Q: What does DFT (r2SCAN) give for Mg8Cu2AlZn [P422]?
A: The unit cell volume (12 atoms) is 226.7 Å³ and the volume per atom is 18.90 Å³.

Q: What does HSE12 give for tetragonal In₂AuLa₃ [P4/mmm]?
A: The unit cell volume is 177.7 Å³ and the number of formula units Z is 1.

Task: estimate the DFT (PBEsol) result for orthorhombic Zn₃PbSeTe₃ [Amm2].
Answer: unit cell volume (Z = 2) 468.8 Å³

Q: What does PET-OMat-S (machine-learned potential) give for orthorhombic NiTiGe [Pnma]?
A: The unit cell volume is 168.0 Å³ and the number of atoms in the cell is 12.

Q: What does MACE-MPA-0 (machine-learned potential) give for monoclinic Cd₃Zn₂MgSeSTe₄ [Cm]?
A: The unit cell volume (Z = 2) is 744.5 Å³ and the volume per atom is 31.02 Å³.

Task: estimate the DFT (PBEsol) result for LaPt4Zn [Cmmm].
Answer: unit cell volume (12 atoms) 214.8 Å³ and volume per atom 17.90 Å³

Task: estimate the r²SCAN+rVV10 result for rhombohedral Ag₃TeI [R3].
Answer: unit cell volume (hexagonal axes) 393.4 Å³, number of formula units Z 3 and volume per atom 26.23 Å³

Q: What does r²SCAN+rVV10 give for hexagonal Re₂N [P6₃/mmc]?
A: The unit cell volume (Z = 2) is 68.03 Å³.